{"compound": "Ba2IrAuIn4", "space_group": "Amm2, no. 38", "method": "PET-OMat-S (machine-learned potential)", "volume of the unit cell [Å³]": 451.4, "number of formula units Z": 2}
{"compound": "GaAlP2", "space_group": "P3m1, no. 156", "method": "GFN1-xTB (tight binding)", "volume of the unit cell [Å³]": 87.72, "number of formula units Z": 1}
{"compound": "Au2MnGeSe4", "space_group": "I-42m, no. 121", "method": "PET-OMat-S (machine-learned potential)", "conventional cell volume (Z = 2) [Å³]": 413.1, "volume per atom [Å³]": 25.82}
{"compound": "tetragonal yttrium oxyfluoride", "method": "DFT (LDA)", "volume of the unit cell (6 atoms) [Å³]": 75.97}
{"compound": "AlIn5P2As3Sb", "space_group": "P1, no. 1", "method": "PET-MAD-S 1.6 (machine-learned potential)", "unit-cell volume [Å³]": 329.8, "number of atoms in the cell": 12, "volume per atom [Å³]": 27.48}
{"compound": "titanium (Ti)", "space_group": "Cmcm, no. 63", "method": "MACE-MPA-0 (machine-learned potential)", "cell volume [Å³]": 69.11, "number of atoms in the cell": 4}
{"compound": "KTaMoO6", "space_group": "Cmm2, no. 35", "method": "DFT (LDA)", "unit cell volume (36 atoms) [Å³]": 466.6}
{"compound": "delafossite AgInO2", "space_group": "R-3m", "method": "DFT-PBE", "cell volume V (hexagonal axes, Z = 3) [Å³]": 187.5, "volume per atom [Å³]": 15.63}
{"compound": "ZrIn2Sb", "space_group": "P4mm, no. 99", "method": "DFT-r2SCAN", "volume of the conventional unit cell [Å³]": 95.04, "number of atoms in the cell": 4, "volume per atom [Å³]": 23.76}
{"compound": "Li2BaBi2", "space_group": "P4/nmm, no. 129", "method": "DFT-r2SCAN", "cell volume V [Å³]": 283.8, "number of formula units Z": 2}
{"compound": "NaScTe2", "space_group": "R-3m, no. 166", "method": "DFT-PBEsol", "unit cell volume (hexagonal axes, 12 atoms) [Å³]": 337.1, "volume per atom [Å³]": 28.09}
{"compound": "Sr3MgN", "space_group": "Pm-3m, no. 221", "method": "DFT-HSE06", "unit cell volume [Å³]": 154.0, "number of formula units Z": 1, "volume per atom [Å³]": 30.81}
{"compound": "A15 V3Au", "method": "DFT-HSE06", "conventional cell volume [Å³]": 112.3, "number of formula units Z": 2, "volume per atom [Å³]": 14.03}
{"compound": "barium zirconium borate (BaZr(BO3)2)", "space_group": "P6_3/m, no. 176", "method": "r2SCAN+rVV10", "unit-cell volume (Z = 2) [Å³]": 260.8}
{"compound": "La2WN3", "space_group": "C2/m", "method": "DFT-r2SCAN", "cell volume [Å³]": 375.8, "number of atoms in the cell": 24}
{"compound": "Mg3CdTe4", "space_group": "P-4m2, no. 115", "method": "DFT-r2SCAN", "unit cell volume [Å³]": 273.2, "number of formula units Z": 1}
{"compound": "SrSn2As2", "space_group": "R-3m, no. 166", "method": "r2SCAN+rVV10", "conventional cell volume (hexagonal axes) [Å³]": 412.7, "number of formula units Z": 3, "volume per atom [Å³]": 27.51}
{"compound": "Sr2Ir3Rh", "space_group": "R-3m, no. 166", "method": "PET-OMat-S (machine-learned potential)", "unit cell volume (hexagonal axes, Z = 3) [Å³]": 349.6}
{"compound": "Tl2PbCl8", "space_group": "C2/m, no. 12", "method": "r2SCAN+rVV10", "unit cell volume [Å³]": 625.0, "number of atoms in the cell": 22}
{"compound": "perovskite potassium nickel trifluoride", "space_group": "Pm-3m, no. 221", "method": "PET-OMat-S (machine-learned potential)", "volume of the unit cell (5 atoms) [Å³]": 67.33}
{"compound": "Ga2AlN2As", "space_group": "P3m1", "method": "PET-MAD-S 1.6 (machine-learned potential)", "volume of the unit cell [Å³]": 84.84, "number of formula units Z": 1, "volume per atom [Å³]": 14.14}
{"compound": "Cu2GeS2Te", "space_group": "Imm2, no. 44", "method": "PBEsol+D3(BJ)", "unit-cell volume [Å³]": 241.9, "number of formula units Z": 2}
{"compound": "Ag3NbO4", "space_group": "I-42m", "method": "DFT-HSE06", "unit cell volume (Z = 2) [Å³]": 267.3}
{"compound": "KNa2ZnH5", "space_group": "Immm, no. 71", "method": "DFT-r2SCAN", "cell volume [Å³]": 231.7, "number of formula units Z": 2}